First-principles data

amorphous GeSbS (atomic ratio Ge:Sb:S = 22:36:42) by r2SCAN+rVV10 (remark: a learned potential made the glass) => harmonic heat capacity (500 K) 0.331 J/(g K), harmonic heat capacity (600 K) 0.334 J/(g K)
amorphous Al–Mg–Y–O–N (23 at.% Al, 13.1 at.% Mg, 9 at.% Y, 42.2 at.% O and 12.6 at.% N) by r2SCAN+rVV10 (remark: a learned potential made the glass) => harmonic heat capacity (100 K) 0.221 J/(g K), harmonic heat capacity (150 K) 0.370 J/(g K), harmonic heat capacity (200 K) 0.495 J/(g K), harmonic heat capacity (250 K) 0.593 J/(g K), harmonic heat capacity (300 K) 0.668 J/(g K), harmonic heat capacity (400 K) 0.768 J/(g K)
amorphous Y83Si17 oxynitride with 43% N by r2SCAN+rVV10 (remark: a learned potential made the glass) => harmonic heat capacity (500 K) 0.523 J/(g K), harmonic heat capacity (600 K) 0.540 J/(g K)
amorphous Hf75Si25 oxynitride with 50% N by r2SCAN+rVV10 (remark: a learned potential made the glass) => harmonic heat capacity (100 K) 0.117 J/(g K), harmonic heat capacity (150 K) 0.171 J/(g K), harmonic heat capacity (200 K) 0.215 J/(g K), harmonic heat capacity (250 K) 0.251 J/(g K), harmonic heat capacity (300 K) 0.278 J/(g K), harmonic heat capacity (400 K) 0.316 J/(g K)
amorphous La–Ti–Zr–O (13.5 at.% La, 11.7 at.% Ti, 10.3 at.% Zr and 64.4 at.% O) by r2SCAN+rVV10 (remark: a learned potential made the glass) => harmonic heat capacity (500 K) 0.509 J/(g K), harmonic heat capacity (600 K) 0.524 J/(g K)
amorphous In40Sn29Ge19Zn12 oxide by r2SCAN+rVV10 (remark: a learned potential made the glass) => harmonic heat capacity (500 K) 0.464 J/(g K), harmonic heat capacity (600 K) 0.479 J/(g K)
amorphous Sb₂Te₃ by r2SCAN+rVV10 (remark: a learned potential made the glass) => harmonic heat capacity (100 K) 0.169 J/(g K), harmonic heat capacity (150 K) 0.184 J/(g K), harmonic heat capacity (200 K) 0.190 J/(g K), harmonic heat capacity (250 K) 0.193 J/(g K), harmonic heat capacity (300 K) 0.195 J/(g K), harmonic heat capacity (400 K) 0.197 J/(g K)
amorphous Si–P–K–O (18.8 at.% Si, 10.3 at.% P, 5.1 at.% K and 65.8 at.% O) by r2SCAN+rVV10 (remark: a learned potential made the glass; the cells have voids) => harmonic heat capacity (100 K) 0.296 J/(g K), harmonic heat capacity (150 K) 0.435 J/(g K), harmonic heat capacity (200 K) 0.550 J/(g K), harmonic heat capacity (250 K) 0.647 J/(g K), harmonic heat capacity (300 K) 0.728 J/(g K), harmonic heat capacity (400 K) 0.853 J/(g K)
amorphous As38Sb23Te39 by r2SCAN+rVV10 (remark: a learned potential made the glass) => harmonic heat capacity (500 K) 0.232 J/(g K), harmonic heat capacity (600 K) 0.233 J/(g K)
amorphous Sb29Ge21In10Se40 by r2SCAN+rVV10 (remark: a learned potential made the glass) => harmonic heat capacity (500 K) 0.263 J/(g K), harmonic heat capacity (600 K) 0.264 J/(g K)
amorphous SiC₁.₃₈₁ (2.582 g/cm3) by r2SCAN+rVV10 (remark: a learned potential made the glass) => harmonic heat capacity (500 K) 1.05 J/(g K), harmonic heat capacity (600 K) 1.12 J/(g K)
amorphous Si27Se73 by r2SCAN+rVV10 (remark: a learned potential made the glass) => harmonic heat capacity (500 K) 0.367 J/(g K), harmonic heat capacity (600 K) 0.371 J/(g K)